Calculations on Pa2TeCl8 in C2/m, #12 with r2SCAN+rVV10 yield an E_above_hull of 162 meV per atom, a cohesive energy of the solid of 4.36 eV per atom, a mass density of 3.82 g/cm^3 and a ΔEf with SOC of -1.939 eV per atom.
With HSE06 + SOC, we obtain for hole carriers in zinc disulfate in P-1, #2 (remark: The holes are so heavy that they may hop rather than move in bands, which the calculation assumes) a thermoelectric power at 600 K and a carrier density of 1e+18 cm⁻³ of 779 uV/K, a thermoelectric power at 600 K and a carrier density of 1e+19 cm⁻³ of 581 uV/K, a thermoelectric power at 600 K and a carrier density of 1e+20 cm⁻³ of 382 uV/K and a thermoelectric power at 600 K and a carrier density of 1e+21 cm⁻³ of 183 uV/K.
With r2SCAN meta-GGA, we obtain for Mg5In6Ga in Immm, #71 an electric field gradient Vzz at Ga of 2.63 ×10²¹ V/m², an asymmetry parameter of the electric field gradient at Ga of 0.31, an abs(CQ) for Ga of 10.9 MHz and a highest-frequency Ga NQR line of 5.52 MHz.
Calculations on hexagonal WSe2(0001) with an orthorhombic GeSe(100) overlayer with r2SCAN+rVV10 yield a separation work of 0.41 J/m2, a minimum interfacial distance of 3.44 Å and an interface dipole Δ of 0.05 eV.
Calculations on LiGaRh4O8 in F-43m, #216 with r2SCAN shifted to the HSE06 gap yield a zero-frequency electronic refractive index of 2.42, an optical permittivity ε_opt of 5.88, an index of refraction n for 589 nm light of 2.57, a threshold energy for direct absorption of 1 per micrometer of 2.87 eV, a calculated absorption edge offset above Eg of 0.19 eV and a threshold energy for direct absorption of 10 per micrometer of 3.24 eV.
Calculations on Zn4AsNI2 in I-4, #82 with r2SCAN meta-GGA yield an electric field gradient Vzz at Zn of -15.9 ×10²¹ V/m², an asymmetry parameter of the electric field gradient at Zn of 0.32, an abs(CQ) for Zn of 46.8 MHz, a highest-frequency Zn NQR line of 13.8 MHz, an electric field gradient Vzz at As of 2.07 ×10²¹ V/m² and an asymmetry parameter of the electric field gradient at As of 0.00.
With r2SCAN + SOC, we obtain for electron transport in SrMg2O3 in Immm, #71 a max. power factor/τ (T = 300 K) of 3.4 ×10¹⁰ W/(m K² s), a max. power factor/τ (T = 600 K) of 11 ×10¹⁰ W/(m K² s) and a max. power factor/τ (T = 900 K) of 22 ×10¹⁰ W/(m K² s).
Calculations on Nb2Ti2BiSb in I4mm, #107 with DFT (PBEsol) yield a V/N of 20 Å³/atom.